DFT results

Crystal & Space group & System & Method & Result \\
\hline
K₃P (101̄0) [P6₃/mmc] on Zn₂PN₃ (100) [Cmc2₁], fit 2 & - & - & r2SCAN+rVV10 & separation work 0.856 J m⁻²; shortest film–substrate distance 2.27 Å; interfacial dipole -1.89 eV \\
LuZnPO & R3̄m, no. 166 & -2.4% strain applied along the [0001] axis & r2SCAN & volume per atom 15.6 Å3/atom \\
Y₃GeS₂ & Immm, no. 71 & - & r2SCAN & ρλ figure of merit along the worst transport axis 25.7 ×10⁻¹⁶ Ω m² \\
Ca₂NiRuO₆ & C2/m, no. 12 & (001) surface, top layer half a plane of Ni, then O & r2SCAN & isotropic part of the surface stress tensor (positive for tension) -1.0 N/m \\
ZrTe & P6̄m2, no. 187 & partner: sapphire(0001), face: (1 0 0) & r2SCAN & work of adhesion on sapphire(0001) (r2SCAN) 1.73 J m⁻²; wetting ratio on sapphire(0001) (r2SCAN) 0.67 \\
SrSn₂As₂ (0001) [R3̄m] on Ti₅Al₂C₃ (0001) [R3̄m] & - & - & r2SCAN+rVV10 & separation work 1.90 J m⁻²; shortest film–substrate distance 2.71 Å; Φ(SrSn₂As₂) − Φ(Ti₅Al₂C₃) -1.18 eV \\
MgAl₂GeN₄ & I4̄2m, no. 121 & CB electrons & HSE06 + SOC & maximum S²σ/τ at 300 K 9.4 ×10¹⁰ W/(m K² s); maximum S²σ/τ at 600 K 28 ×10¹⁰ W/(m K² s); maximum S²σ/τ at 900 K 52 ×10¹⁰ W/(m K² s) \\
orthorhombic inverse perovskite Ca₃SiO & Pnma, no. 62 & at T = 600 K & r2SCAN & cubic force at classical thermal amplitudes (% of harmonic) 20; % of heat-carrying phonon scattering from 4ph processes 25; wave-like tunneling share of κ_L in percent 29 \\